Computed values

- K4Ag2SbBi (space group Amm2): SevenNet-l3i5 (machine-learned potential) unit cell volume (Z = 2) 579.4 Å³
- MoSnS4 (space group Pmmn): rev-vdW-DF2 unit cell volume (12 atoms) 246.5 Å³, volume per atom 20.54 Å³
- MoY6O12 (space group R-3): HSE06 unit cell volume (hexagonal axes, Z = 3) 762.9 Å³
- TiCu3 (space group Fm-3m): r2SCAN unit cell volume (16 atoms) 201.6 Å³